Calculated properties

According to HSE06 hybrid DFT, the β-Ni₂P₂O₇(010) surface (top layer Ni, then 2 O, from the bulk band edges) has a surface ionization energy of 7.90 eV.